Calculated properties

Q: What does DFT (r2SCAN) give for In3Pd12Mn (space group P4/mmm)?
A: The total spin moment is 0.00 μB/formula unit.

Q: What does DFT (PBEsol) give for Al3Cu (space group P4/mmm)?
A: The total spin moment is 0.00 μB/formula unit.

Q: What does DFT (r2SCAN) give for Zn2Ni5Ge (space group I4/mmm)?
A: The total spin moment is 0.00 μB/formula unit.

Task: estimate the DFT (r2SCAN) result for Co2Th5 (space group C2/c).
Answer: total spin moment 0.00 μB/formula unit

Q: What does r²SCAN+rVV10 give for ThSiTe (space group I4/mmm)?
A: The total spin moment is 0.00 μB/formula unit.

Task: estimate the DFT (r2SCAN) result for W7Si3 (space group P6_3/mmc).
Answer: total spin moment 0.00 μB/formula unit

Task: estimate the DFT (PBEsol) result for NdBC (space group I4mm) (remark: another spin order may be lower).
Answer: total spin moment 2.88 μB/formula unit

Task: estimate the r²SCAN+U result for Ti9Ca10H4O26 (space group Pm).
Answer: total spin moment 0.00 μB/formula unit

Task: estimate the PBEsol+U result for MnCuO2 (space group P-1).
Answer: total spin moment 0.00 μB/formula unit

Q: What does DFT (r2SCAN) give for RhSc8Gd7O16 (space group C2/m) (remark: the magnetic order is undecided)?
A: The total spin moment is 8.25 μB/formula unit.

Q: What does DFT (r2SCAN) give for NiAs-type IrSb?
A: The total spin moment is 0.00 μB/formula unit.

Task: estimate the hybrid DFT (HSE06) result for Mn2HgMgTe4 (space group R3m) (remark: not the ground state).
Answer: total spin moment 10.0 μB/formula unit

Q: What does r²SCAN+U give for CuPbTlSiO4 (space group Pc)?
A: The total spin moment is 0.00 μB/formula unit.

Task: estimate the DFT (r2SCAN) result for AlGa3Sm4Sr4O16 (space group P-1) (remark: 4f moments left out).
Answer: total spin moment 0.00 μB/formula unit

Q: What does r²SCAN+rVV10 give for SrRbAs (space group Pnma)?
A: The total spin moment is 0.00 μB/formula unit.

Task: estimate the r²SCAN+rVV10 result for InPdCa (space group P-62m).
Answer: total spin moment 0.00 μB/formula unit